We ran r2SCAN+rVV10 on K4CdAs2 in R-3m, no. 166 and found that its total magnetic moment is 0.00 μB per formula unit. When Li2CdGeS4 in Pmn21 is calculated with r2SCAN+rVV10, the total magnetic moment is 0.00 μB per formula unit. When Sr2UCu2S5 in C2/m, no. 12 is calculated with PBEsol+SOC, the total magnetic moment is 1.66 μB per formula unit. When CdHgMn2S4 in P3m1, no. 156 is calculated with HSE06 (remark: not the ground state), the total magnetic moment is 10.0 μB per formula unit. We ran r2SCAN+U on Tl2Pu2Br7 in Cmmm, no. 65 and found that its total magnetic moment is 11.0 μB per formula unit. When Rb2NpBr6 in P4/mnc, no. 128 is calculated with r2SCAN+U, the total magnetic moment is 0.00 μB per formula unit. When Zr3BN5 in Pbam, no. 55 is calculated with r2SCAN, the total magnetic moment is 0.00 μB per formula unit. When KGaAs4 in Pnma, no. 62 is calculated with r2SCAN, the total magnetic moment is 0.00 μB per formula unit. When Mg2Co5SnB2 in P4/mbm, no. 127 is calculated with r2SCAN, the total magnetic moment is 0.06 μB per formula unit. We ran PBEsol on TiVH4 in R-3m and found that its total magnetic moment is 0.00 μB per formula unit. We ran HSE06+D3 on ReTe2 (rhenium ditelluride) in P-1, no. 2 and found that its total magnetic moment is 0.00 μB per formula unit. When HfMn6GaSn5 in P-6m2, no. 187 is calculated with r2SCAN, the total magnetic moment is 0.00 μB per formula unit. We ran r2SCAN on LiCdAlP2 in P-4m2 and found that its total magnetic moment is 0.00 μB per formula unit. We ran r2SCAN on Co8Pt3 in C2/m, no. 12 and found that its total magnetic moment is 16.43 μB per formula unit. We ran r2SCAN+U on YbMnF6 in P-1 and found that its total magnetic moment is 3.00 μB per formula unit. We ran r2SCAN on V3SiN in Cmcm, no. 63 and found that its total magnetic moment is 0.00 μB per formula unit. When Fe5PtPd3Ni in P4mm, no. 99 is calculated with PBEsol (remark: another spin order may be lower), the total magnetic moment is 16.22 μB per formula unit. When Ca8Ta11SbO38 in P2, no. 3 is calculated with r2SCANh, the total magnetic moment is 0.00 μB per formula unit. When Nb2FeCo9 in P4/mmm, no. 123 is calculated with r2SCAN, the total magnetic moment is 12.31 μB per formula unit. When Ca3Cd2O5 in R-3m, no. 166 is calculated with r2SCAN+rVV10, the total magnetic moment is 0.00 μB per formula unit. We ran PBE on Ti5Nb4Ga in R-3m, no. 166 and found that its total magnetic moment is 0.00 μB per formula unit. We ran r2SCAN+rVV10 on Co2Ga2S5 in P63/mmc, no. 194 (remark: another spin order may be lower) and found that its total magnetic moment is 2.00 μB per formula unit. We ran HSE06 on Gd(NO3)(OH)2 in P21, no. 4 (remark: in its own antiferromagnetic order) and found that its total magnetic moment is 0.00 μB per formula unit. When MnFe2Co in P-6m2, no. 187 is calculated with revTPSS (remark: doubtful; another spin order may be lower), the total magnetic moment is 2.74 μB per formula unit. When Rh3Pd2 in R-3m, no. 166 is calculated with r2SCAN+rVV10, the total magnetic moment is 0.00 μB per formula unit. When Fe2ZrS7 in Amm2, no. 38 is calculated with r2SCAN+rVV10, the total magnetic moment is 0.00 μB per formula unit. We ran r2SCAN-L on Ir4Fe in R-3m, no. 166 (remark: another spin order may be lower) and found that its total magnetic moment is 2.84 μB per formula unit. When As2O5 (arsenic(V) oxide) in I213, no. 199 is calculated with HSE06, the total magnetic moment is 0.00 μB per formula unit. We ran PW91 on Mn3Co3Ge2 in Amm2 (remark: another spin order may be lower) and found that its total magnetic moment is 8.24 μB per formula unit. We ran PBEsol on Sc3Ni7B2 in P63/mmc and found that its total magnetic moment is 0.00 μB per formula unit. We ran r2SCAN on Cr3Pd7 in C2/m and found that its total magnetic moment is 0.00 μB per formula unit. When GdTa4C5 in I4/m, no. 87 is calculated with r2SCAN, the total magnetic moment is 0.00 μB per formula unit.